Calculated properties

CsCl-type RuTa / PET-OMAD-S (machine-learned potential) / cell volume (2 atoms): 30.93 Å³
intermetallic V2CrIr9 (space group P4/mmm, no. 123) / r²SCAN / unit cell volume (12 atoms): 165.9 Å³
cadmium zinc selenide Cd3ZnSe4 (space group I-42m, no. 121) / Stillinger-Weber (force field) / unit cell volume: 422.2 Å³ / number of formula units Z: 2 / volume per atom: 26.39 Å³
intermetallic RhPdSn2 (space group Pmc21, no. 26) / r²SCAN / unit cell volume (8 atoms): 152.2 Å³
intermetallic FeIr3Pd3 (space group Cm, no. 8) / PBEsol (remark: not the ground state) / unit cell volume (14 atoms): 194.6 Å³ / volume per atom: 13.90 Å³
Mn5Si3-type Zr5Si3 (space group P63/mcm, no. 193) / OFR2 / unit cell volume (Z = 2): 305.1 Å³
cadmium zirconium carbide CdZr3C2 (space group P63/mmc, no. 194) / SOGGA / volume of the conventional unit cell (Z = 2): 193.0 Å³
sodium barium phosphide NaBaP (space group P-62m, no. 189) / r2SCAN+rVV10 / cell volume: 252.3 Å³ / number of formula units Z: 3